Simulation summary

## intermetallic HfRhCuZn (I-4m2)
r2SCAN results
⟨ε2^inter⟩ (800–2500 nm): 37

## Y3RhPd2In2Sn (Amm2)
r2SCAN results
⟨ε2^inter⟩ (800–2500 nm): 25

## titanium tantalum boride (TiTaB2) (Amm2)
r2SCAN results
⟨ε2^inter⟩ (800–2500 nm): 16

## intermetallic YbHg3 (P63/mmc)
r2SCAN results
⟨ε2^inter⟩ (800–2500 nm): 52

## intermetallic Ba2PtSn3 (Pmm2)
r2SCAN results
⟨ε2^inter⟩ (800–2500 nm): 21

## calcium rhodium boride (CaRh2B2) (I4/mmm)
r2SCAN results
⟨ε2^inter⟩ (800–2500 nm): 33

## yttrium tin sulfide (Y6SnS5) (C2/m)
r2SCAN results
⟨ε2^inter⟩ (800–2500 nm): 15

## indium molybdenum sulfide (InMoS2) (P63/mmc)
r2SCAN+rVV10 results
⟨ε2^inter⟩ (800–2500 nm): 12

## yttrium tantalum carbide (YTaC2) (Pnma)
r2SCAN results
⟨ε2^inter⟩ (800–2500 nm): 18

## intermetallic AuZn3 (P63/mmc)
r2SCAN results
⟨ε2^inter⟩ (800–2500 nm): 15

## intermetallic V2AuAl (P4/mmm)
r2SCAN results
⟨ε2^inter⟩ (800–2500 nm): 21

## YCu2Al5 (Immm)
r2SCAN results
⟨ε2^inter⟩ (800–2500 nm): 37